Calculated properties

We ran r2SCAN+U on Na2CoGeO4 (space group Pc, No. 7) and found that its b-axis electron effective mass is 0.38 m_e, its effective electron mass at 11° to the a direction is 0.40 m_e and its electron effective mass at 11° from the normal to the ab plane is 0.41 m_e.

When NbAsO4 (space group P21) is calculated with r²SCAN, the b-axis electron effective mass is 0.83 m_e, the electron m* at 4° relative to the c axis is 1.9 m_e and the electron effective mass m* along a direction tilted 4° from the reciprocal axis a* is 11 m_e.

We ran r2SCAN+rVV10 on ZnBeTe2 (zinc beryllium telluride) (space group Pmn21, No. 31) and found that its b-axis electron effective mass is 0.20 m_e, its electron effective mass me* along the a direction is 0.42 m_e and its electron effective mass along [001] is 2.5 m_e.

We ran r2SCAN+U on mullite-type Bi2Fe4O9 and found that its b-axis electron effective mass is 34 m_e.

We ran r2SCAN+rVV10 on C7H7BrN2O (space group P-1) and found that its electron effective mass at 7° from [1−1−1] is 1.4 m_e, its electron effective mass at 2° from [11−1] is 2.0 m_e and its electron effective mass at 13° from [1−11] is 19 m_e.

When CrPO4 (space group Imma) is calculated with r2SCAN+U, the electron effective mass along [001] is 2.5 m_e and the electron effective mass me* along the a direction is 4.1 m_e.

When Rb2PtPo2 (space group Immm, No. 71) is calculated with r2SCAN+rVV10, the electron effective mass me* along the a direction is 0.25 m_e, the b-axis electron effective mass is 0.28 m_e and the electron effective mass along [001] is 4.9 m_e.

We ran r2SCAN+rVV10 on C20H22Cl2N2O6PdS2 (space group P-1) and found that its electron effective mass m* along a direction tilted 15° from the reciprocal axis a* is 3.8 m_e, its effective mass of electrons at an angle of 22° to the crystallographic b axis is 13 m_e and its electron effective mass at 20° from the normal to the ab plane is 23 m_e.